First-principles data

- anatase (titania): DFT-PBEsol unit-cell volume 135.7 Å³, number of atoms in the cell 12